DFT results

At the HSE06 hybrid DFT level, As4 Fe2 Ir1 Ni1 Ta1 Ti3 (space group Pmm2) shows a theoretical band gap of 1.00 eV.